Simulation summary

WZrS2Se2 in No. 156, -0.8% equibiaxial strain in (0001) by HSE12s -> computed band gap 0.00 eV
La2Ti4CoIr3 in No. 38 by r2SCAN -> computed band gap 0.00 eV
Ga4Al3InAs6Sb2 in No. 8 by TASK -> computed band gap 1.19 eV
WV2S4Se2 in No. 156 by LDA -> computed band gap 0.00 eV